Computed values

NbV3Fe4Sb4 in P-43m; PET-OMat-S (machine-learned potential); unit cell volume (Z = 1) 199.3 Å³
C6N6O3 in P21/c; r2SCAN+D3(BJ); volume of the unit cell 777.8 Å³; number of formula units Z 4; volume per atom 12.96 Å³